HfZr₂Zn₃ (I4/mmm, no. 139) | PET-OMAD-S (machine-learned potential) | volume 17.7 Å³/atom
a-HfLaOxNy (Hf:La = 78:22, O:N = 56:44) | r²SCAN+rVV10 (remark: a learned potential made the glass) | density 8.89 g/cm³
CuGa₂AsSe₂ (Cmc2₁, no. 36) | r2SCAN | field gradient Vzz (Cu) -3.72 ×10²¹ V/m² | field gradient's asymmetry (Cu) 0.86 | quadrupole coupling size (Cu) 19.8 MHz | highest NQR line (Cu) 11.0 MHz | field gradient Vzz (Ga) -8.40 ×10²¹ V/m² | field gradient's asymmetry (Ga) 0.12
Sc₆ZrN₇ (C2/m, no. 12) | r2SCAN | phonon-limited resistivity at 300 K 13.8 μΩ cm
Y₂IrSi₃ (P6₃/mmc, no. 194) | r2SCAN | mean Bader charge (Y) 1.74 e | mean Bader charge (Ir) -2.09 e | mean Bader charge (Si) -0.47 e
alpha-molybdenum digermanide | r2SCAN | thermal expansion at 300 K (a) 8.1 ppm/K | thermal expansion at 300 K (b) 6.4 ppm/K | thermal expansion at 300 K (c) 8.9 ppm/K
Ti5In2Ga (I4/mmm) | r2SCAN | mean Bader charge (Ti) 0.66 e | mean Bader charge (In) -0.84 e | mean Bader charge (Ga) -1.60 e
MgIr₂Sn (Fm3̄m, no. 225) | r2SCAN | energy of formation -0.36 eV/atom
Sm₂Rh₃Ga₉ (Cmcm, no. 63) | r²SCAN, from the optical spectrum | plasma energy of the free electrons 3.26 eV
Ti₅AuIn₄ (P4/mmm, no. 123) | r2SCAN | energy of formation -0.30 eV/atom
Ti₆O₂N (P3̄1m, no. 162) | r2SCAN (remark: metallic, and in good metals electrons carry most of the heat) | bulk over shear modulus 1.99 | longitudinal sound speed 8.19 km/s | transverse sound speed 4.49 km/s | mean sound speed 5.01 km/s | Debye temperature 649 K | minimum lattice thermal conductivity 1.8 W/(m K)
CuAu-ordered Ga2AsP (P-4m2), (100) surface, ending in GaAs over GaP, from the bulk band edges | r2SCAN | surface electron affinity 3.71 eV